At the r2SCAN level, Bi2Tc2O7 (space group I-42d) shows a magnetic moment per atom of 0.00 μB/atom. According to r2SCAN+rVV10, Ca2Zn(PO4)2·2H2O (space group P-1) has a magnetic moment per atom of 0.00 μB/atom. According to r2SCAN+rVV10, SrSnO2 (space group Pmmn) has a magnetic moment per atom of 0.00 μB/atom. According to HISS, VMnAl2 (space group P4/mmm) (-3% biaxial strain in the (001) plane) has a magnetic moment per atom of 0.95 μB/atom. At the r2SCAN+U level, Li4FeTaO6 (space group C2) shows a magnetic moment per atom of 0.00 μB/atom. At the r2SCAN level, Sc4N3Br (space group P63/mmc) shows a magnetic moment per atom of 0.00 μB/atom. According to r2SCAN+rVV10, PtSnS2 (space group Pc) has a magnetic moment per atom of 0.00 μB/atom. At the r2SCAN level, FePt2Ag (space group P4/mmm) shows a magnetic moment per atom of 0.00 μB/atom. At the EV93 level, a (101) film of Pt3Ga (about 9 Å thick, with Co for the outermost Pt) shows a magnetic moment per atom of 0.52 μB/atom. At the r2SCAN+U level, BaMnFeF7 (space group C2/c) shows a magnetic moment per atom of 0.00 μB/atom. According to r2SCAN+rVV10, Rb2PdBi2 (space group Cmcm) has a magnetic moment per atom of 0.00 μB/atom. According to r2SCAN, Ca3MoO6 (space group P21/c) has a magnetic moment per atom of 0.00 μB/atom.